{"compound": "triclinic Sr8SiGe3O16", "space_group": "P1, triclinic", "method": "rigid-ion Morse (force field)", "polycrystalline shear modulus in the Voigt-Reuss-Hill approximation [GPa]": 32.13, "modulus of elasticity (Hill average) [GPa]": 83.48, "highest Γ-point phonon frequency of the simulation cell [cm^-1]": 881.9, "Sr2SiO4–Sr2GeO4 mixing energy (P21/c endmembers as reference) [meV/atom]": 2.148, "isotropic Poisson ratio (VRH)": 0.299, "longitudinal sound velocity vl (polycrystalline) [km s⁻¹]": 4.909}
{"compound": "triclinic Lu5ScTaO12", "space_group": "P1, triclinic", "method": "MACE-MPA-0 (machine-learned potential)", "polycrystalline shear modulus in the Voigt-Reuss-Hill approximation [GPa]": 70.81, "modulus of elasticity (Hill average) [GPa]": 184.4, "highest Γ-point phonon frequency of the simulation cell [cm^-1]": 732.1, "Sc6TaO12–Lu6TaO12 mixing energy (R-3 endmembers as reference) [meV/atom]": -0.713, "isotropic Poisson ratio (VRH)": 0.302, "longitudinal sound velocity vl (polycrystalline) [km s⁻¹]": 5.299}
{"compound": "hexagonal MgCo6As4", "space_group": "P-6m2, hexagonal", "method": "PET-OMat-S (machine-learned potential)", "polycrystalline shear modulus in the Voigt-Reuss-Hill approximation [GPa]": 69.91, "modulus of elasticity (Hill average) [GPa]": 183.7, "c11 [GPa]": 271.3, "c12 [GPa]": 117.9, "c13 [GPa]": 121.1, "c33 [GPa]": 222.8}
{"compound": "monoclinic CsNa2Au3Br6", "space_group": "C2/m, monoclinic", "method": "GGA-PBEsol", "polycrystalline shear modulus in the Voigt-Reuss-Hill approximation [GPa]": 1.72, "modulus of elasticity (Hill average) [GPa]": 4.90, "isotropic Poisson ratio (VRH)": 0.421, "longitudinal sound velocity vl (polycrystalline) [km s⁻¹]": 1.692, "shear sound speed (polycrystalline) [km s⁻¹]": 0.625}
{"compound": "ScZrRh6", "space_group": "P4/mmm", "method": "PET-OMat-S (machine-learned potential)", "polycrystalline shear modulus in the Voigt-Reuss-Hill approximation [GPa]": 94.75, "modulus of elasticity (Hill average) [GPa]": 245.7, "c11 [GPa]": 347.5, "c12 [GPa]": 96.59, "c13 [GPa]": 160.4, "c33 [GPa]": 283.6}
{"compound": "monoclinic Pb4Sn2SeSTe4", "space_group": "Cm, monoclinic", "method": "GGA-PBEsol", "polycrystalline shear modulus in the Voigt-Reuss-Hill approximation [GPa]": 28.42, "modulus of elasticity (Hill average) [GPa]": 71.28, "highest Γ-point phonon frequency of the simulation cell [cm^-1]": 163.6, "Pb2SnSeTe2–Pb2SnSTe2 mixing energy (P3m1 endmembers as reference) [meV/atom]": 0.895, "isotropic Poisson ratio (VRH)": 0.254, "longitudinal sound velocity vl (polycrystalline) [km s⁻¹]": 3.348}
{"compound": "monoclinic Cd3Zn4SSe6", "space_group": "Cm, monoclinic", "method": "Stillinger-Weber (force field)", "polycrystalline shear modulus in the Voigt-Reuss-Hill approximation [GPa]": 31.80, "modulus of elasticity (Hill average) [GPa]": 81.89, "isotropic Poisson ratio (VRH)": 0.288, "longitudinal sound velocity vl (polycrystalline) [km s⁻¹]": 4.452, "shear sound speed (polycrystalline) [km s⁻¹]": 2.431, "θD from the mean sound velocity [K]": 278.5}
{"compound": "rhombohedral SrCu4P2", "space_group": "R-3m, rhombohedral", "method": "MACE-MPA-0 (machine-learned potential)", "polycrystalline shear modulus in the Voigt-Reuss-Hill approximation [GPa]": 30.22, "modulus of elasticity (Hill average) [GPa]": 81.05, "c11 [GPa]": 160.7, "c12 [GPa]": 81.82, "c13 [GPa]": 41.83, "c33 [GPa]": 128.1}